r²SCAN gives KTh2V3O12 (C2/c) a unit-cell volume (Z = 4) of 960.5 Å³ and a volume per atom of 13.34 Å³.